First-principles data

Compound, Symmetry, Case, Functional, Remark, Result
Rb2Li2SiO4, "P-1, triclinic", missing silicon atom, HSE06, further charges may be stable, (-2/-1) thermodynamic transition level above the valence band edge 2.85 eV; (-2/-1) thermodynamic transition level below the conduction band edge 2.88 eV; (-4/-2) thermodynamic transition level above the valence band edge 4.72 eV; (-4/-2) thermodynamic transition level below the conduction band edge 1.01 eV
In4Se3 (tetraindium triselenide), "Pnnm, orthorhombic", "missing selenium atom, 4g (0.34, 0.42, 0)", HSE06, further charges may be stable, (0/+2) thermodynamic transition level above the valence band edge 0.14 eV; (0/+2) thermodynamic transition level below the conduction band edge 0.46 eV
LaTa3O9, C2/m, "N on O's site, site 8j at 0.01 0.24 0.77", r2SCAN with HSE06 band edges, further charges may be stable, (+2/+3) thermodynamic transition level above the valence band edge 1.07 eV; (+2/+3) thermodynamic transition level below the conduction band edge 2.73 eV; (0/+2) thermodynamic transition level above the valence band edge 1.42 eV; (0/+2) thermodynamic transition level below the conduction band edge 2.37 eV; (-1/0) thermodynamic transition level above the valence band edge 1.61 eV; (-1/0) thermodynamic transition level below the conduction band edge 2.18 eV
Cd3SeS2, "Fdd2, orthorhombic", sulfur interstitial, r2SCAN+rVV10 with HSE06 band edges, -, (0/+1) thermodynamic transition level above the valence band edge 0.42 eV; (0/+1) thermodynamic transition level below the conduction band edge 1.47 eV
ordered Hf0.5Zr0.5O2, "Pc, monoclinic", "oxygen–hafnium divacancy, alloy in an ordered configuration", PBE0, v_Hf–v_O(-4) may not be converged; v_Hf–v_O(-6) may not be converged, (-6/-4) thermodynamic transition level above the valence band edge 5.93 eV
amorphous YO (atomic ratio Y:O = 40:60), -, "substitutional molybdenum impurity at the yttrium site, avg. over sites", HSE06, this method failed its lab check; a learned potential made the glass, (+2/+3) thermodynamic transition level above the valence band edge 2.04 eV; (+2/+3) thermodynamic transition level below the conduction band edge 3.16 eV; (+1/+2) thermodynamic transition level above the valence band edge 2.75 eV; (+1/+2) thermodynamic transition level below the conduction band edge 2.44 eV; (0/+1) thermodynamic transition level above the valence band edge 3.25 eV; (0/+1) thermodynamic transition level below the conduction band edge 1.95 eV
2H-silicon carbide, "P63mc, hexagonal", missing carbon atom, r2SCAN with HSE06 band edges, -, (+1/+2) thermodynamic transition level above the valence band edge 1.66 eV; (+1/+2) thermodynamic transition level below the conduction band edge 1.50 eV; (0/+1) thermodynamic transition level above the valence band edge 1.89 eV; (0/+1) thermodynamic transition level below the conduction band edge 1.27 eV; (-1/0) thermodynamic transition level above the valence band edge 2.66 eV; (-1/0) thermodynamic transition level below the conduction band edge 0.50 eV
Ag2CdSnSe3S, "Cm, monoclinic", substitutional indium impurity at the cadmium site, DD-RSH-CAM, -, (0/+1) thermodynamic transition level above the valence band edge 1.10 eV; (0/+1) thermodynamic transition level below the conduction band edge 0.01 eV